DFT results

Zr2TiMoSi4 [Pm] | MACE-MPA-0 (machine-learned potential) | lowest q = 0 optical phonon frequency ν_opt (minus sign if imaginary) 117.5 1/cm
BaAu3Ni2 [P6/mmm] | DFT (r2SCAN) | lowest q = 0 optical phonon frequency ν_opt (minus sign if imaginary) 67.58 1/cm